Calculated properties

When PrIrIn5 [P4/mmm] is calculated with r²SCAN, the DOS at the Fermi level is 0.27 per eV per atom.
When ScNi6As4 [P-6m2] is calculated with r²SCAN, the DOS at the Fermi level is 0.46 per eV per atom.
We ran r²SCAN on Ag3Al5 [C2/m] and found that its DOS at the Fermi level is 0.31 per eV per atom.
When SbTe3 [C2/m] is calculated with r2SCAN+rVV10, the DOS at the Fermi level is 0.56 per eV per atom.
When La2TaN3 [C2/c] is calculated with r²SCAN, the DOS at the Fermi level is 0.15 per eV per atom.
We ran r2SCAN+rVV10 on NpTe2 [P4/nmm] and found that its DOS at the Fermi level is 0.20 per eV per atom.
When Ca3Zn2Ga4 [C2/m] is calculated with r²SCAN, the DOS at the Fermi level is 0.32 per eV per atom.
We ran r²SCAN on Ir2Zn [Cm] and found that its DOS at the Fermi level is 0.67 per eV per atom.
When ordered IrGa0.75Al0.25 [P4/mmm] is calculated with r²SCAN, the DOS at the Fermi level is 0.25 per eV per atom.
When ordered Ba0.5Ca0.5Ag2In [R-3m] is calculated with r²SCAN, the DOS at the Fermi level is 0.58 per eV per atom.
We ran r²SCAN on Mg3Pd2PtGa3 [P-62m] and found that its DOS at the Fermi level is 0.26 per eV per atom.
When Fe4Pd5Cu [P4/mmm] is calculated with r²SCAN, the DOS at the Fermi level is 0.63 per eV per atom.
We ran r²SCAN on MoPd7 [I4/mmm] and found that its DOS at the Fermi level is 0.78 per eV per atom.
We ran r²SCAN on YSbS [P4/nmm] and found that its DOS at the Fermi level is 0.074 per eV per atom.
When Pd4Pt2Bi [C2/m] is calculated with r²SCAN, the DOS at the Fermi level is 0.89 per eV per atom.
When CoNiIr2 [I-4m2] is calculated with r²SCAN, the DOS at the Fermi level is 0.73 per eV per atom.